Simulation summary

Mg4Pd2SnGe [P-6m2] by PBEsol → unit-cell volume 149.0 Å³, number of formula units Z 1